HSE06 predicts that AgSr2LiO4 (space group P4/mmm) has a cell volume V (Z = 1) of 110.5 Å³. SCAN predicts that Rh (space group Fm-3m) has a unit cell volume (4 atoms) of 53.93 Å³. PBEsol predicts that BaAg4As2 (space group P42/mnm) has a unit-cell volume of 287.5 Å³ and a number of atoms in the cell of 14. EAM (force field) gives Ni3Pd2 (space group C2/m) a cell volume V (10 atoms) of 127.2 Å³. rVV10 predicts that hcp Mg (space group P6_3/mmc) has a volume of the conventional unit cell of 44.88 Å³ and a number of atoms in the cell of 2. r2SCAN gives Ta2NiN2 (space group I4/mmm) a unit cell volume (Z = 2) of 108.9 Å³. r2SCAN predicts that ZnAl2SnP4 (space group I-4) has a volume of the unit cell of 344.3 Å³ and a number of formula units Z of 2. r2SCAN predicts that RhCo (space group P4/mmm) has a unit-cell volume of 25.48 Å³ and a number of atoms in the cell of 2. r2SCAN predicts that TiGeO4 (space group Cmmm) has a cell volume V (Z = 2) of 119.4 Å³. PBE gives BaZnSe2O6 (space group R-3) a volume of the unit cell (hexagonal axes, 30 atoms) of 469.5 Å³. PBEsol predicts that RuZr5 (space group C2/m) has a unit-cell volume of 243.8 Å³ and a number of atoms in the cell of 12. PBEsol predicts that TaLaSr2O6 (space group R-3) has a unit cell volume (hexagonal axes) of 451.2 Å³ and a number of formula units Z of 3. r2SCAN+rVV10 predicts that BVC2 (space group P6_3mc) has a volume of the unit cell of 71.84 Å³ and a number of atoms in the cell of 8. r2SCAN gives In4C3H10SF12 (space group Cm) a cell volume V of 710.4 Å³ and a number of atoms in the cell of 60. r2SCAN gives Sc3GaAl3Ge2 (space group P-62m) a volume of the conventional unit cell of 159.8 Å³ and a number of formula units Z of 1. PBE gives CrVTiN3 (space group P3m1) a cell volume V of 54.35 Å³, a number of formula units Z of 1 and a volume per atom of 9.059 Å³. PBE0 gives CsClO4 (space group I4_1/amd) a unit-cell volume (Z = 4) of 467.5 Å³ and a volume per atom of 19.48 Å³. PBEsol predicts that Y2TiAu6 (space group P6/mmm) has a unit cell volume (Z = 1) of 172.6 Å³. r2SCAN+rVV10 predicts that Pd3KH (space group Pm-3m) has a volume of the conventional unit cell of 72.35 Å³ and a number of atoms in the cell of 5. r2SCAN+SOC gives ordered W0.5Mo1.5Nb (space group P4/mmm) a unit cell volume (6 atoms) of 98.27 Å³. revTPSS gives RhInO3 (space group Pnma) a cell volume V (Z = 4) of 222.0 Å³ and a volume per atom of 11.10 Å³. SevenNet-l3i5 (machine-learned potential) predicts that SrPbTe2 (space group P-31m) has a volume of the conventional unit cell (12 atoms) of 447.6 Å³. r2SCAN gives wolframite-type MoMgO4 a volume of the conventional unit cell of 130.6 Å³, a number of formula units Z of 2 and a volume per atom of 10.88 Å³. r2SCAN gives Cu3CrAs2 (space group P-4m2) a conventional cell volume of 86.62 Å³ and a number of atoms in the cell of 6. r2SCAN gives CuPd3Sr2Si4 (space group P-4m2) a unit cell volume (10 atoms) of 182.7 Å³. PBEsol gives Ga3AlBN5 (space group R3m) a conventional cell volume (hexagonal axes, Z = 3) of 303.9 Å³. r2SCAN predicts that Al3Zr2Hf2 (space group P6/mmm) has a cell volume V of 135.7 Å³, a number of atoms in the cell of 7 and a volume per atom of 19.39 Å³. r2SCAN gives NaN3 (space group I4/mcm) a cell volume (Z = 4) of 199.0 Å³ and a volume per atom of 12.44 Å³. r2SCAN gives Ti7Ir (space group Fm-3m) a unit cell volume of 529.2 Å³, a number of formula units Z of 4 and a volume per atom of 16.54 Å³. r2SCAN predicts that InMg4 (space group I4/m) has a unit-cell volume of 224.6 Å³ and a number of formula units Z of 2. r2SCAN+D3(BJ) predicts that HfTiTe4 (space group P2/m) has a cell volume V of 173.1 Å³, a number of formula units Z of 1 and a volume per atom of 28.86 Å³. r2SCAN gives Ba3SiO3 (space group Cmce) a cell volume of 2445 Å³ and a number of atoms in the cell of 112.